When K2MgZnP2 in Ibam is calculated with r2SCAN, the electron effective mass along the a axis is 0.25 m₀, the electron effective mass me* along the c direction is 0.27 m₀ and the conduction-band effective mass along b is 2.1 m₀.
We ran r2SCAN on Na2Rh2TiO6 in C2/m and found that its conduction-band effective mass along b is 2.2 m₀, its electron effective mass along the a axis is 2.8 m₀ and its electron effective mass perpendicular to the ab plane is 14 m₀.
We ran r2SCAN on CuPN2 in I-42d and found that its in-plane (ab) electron effective mass is 0.37 m₀ and its electron effective mass me* along the c direction is 0.58 m₀.
We ran r²SCAN+rVV10 on C7H8AgN5O3 in P-1 and found that its electron effective mass at 4° from [011] is 3.1 m₀, its electron effective mass at 20° from [1−11] is 8.5 m₀ and its me* (36° from [100]) is 24 m₀.
We ran r2SCAN on Th3PuO8 in R-3m and found that its in-plane (ab) electron effective mass is 6.2 m₀.
We ran r²SCAN+U+rVV10 on TlCaTiBr6 in C2/c and found that its electron effective mass at 5° from [101] is 3.9 m₀, its electron effective mass at 29° from [10−1] is 6.1 m₀ and its conduction-band effective mass along b is 7.6 m₀.
When Mn2PdCl8 in C2/m is calculated with r²SCAN+U+rVV10, the conduction-band effective mass along b is 7.1 m₀ and the conduction-band effective mass at 8° from the c axis is 30 m₀.
We ran r²SCAN+rVV10 on Ag2MnSnTe4 in Pmn21 and found that its electron effective mass along the a axis is 0.21 m₀, its electron effective mass me* along the c direction is 0.25 m₀ and its conduction-band effective mass along b is 0.37 m₀.
When V4Rh5As5 in I-4 is calculated with r2SCAN, the in-plane (ab) electron effective mass is 1.5 m₀ and the electron effective mass me* along the c direction is 0.67 m₀.
When C6H14CuO8 in P21/c is calculated with r²SCAN+rVV10, the me* (7° from [100]) is 2.7 m₀, the conduction-band effective mass along b is 8.4 m₀ and the electron m* at 7° relative to the a–b plane normal is 17 m₀.
We ran r²SCAN+U+rVV10 on Rb3LiMn2Br8 in P-3m1 and found that its in-plane (ab) electron effective mass is 0.59 m₀ and its electron effective mass me* along the c direction is 0.54 m₀.
When SrZnF6 in P-1 is calculated with r2SCAN, the me* (14° from [100]) is 1.4 m₀, the effective mass of electrons at an angle of 21° to the crystallographic b axis is 3.8 m₀ and the electron m* at 21° relative to the a–b plane normal is 22 m₀.